Task: estimate the HSE06 + spin-orbit coupling result for CB electrons in tetragonal Ta₂NiRuSn₂ (space group I4̄2d).
Answer: thermoelectric power (TEP) at 600 K with doping of 1e+18 per cubic centimetre -563 μV/K, thermoelectric power (TEP) at 600 K with doping of 1e+19 per cubic centimetre -383 μV/K, thermoelectric power (TEP) at 600 K with doping of 1e+20 per cubic centimetre -197 μV/K and thermoelectric power (TEP) at 600 K with doping of 1e+21 per cubic centimetre -67 μV/K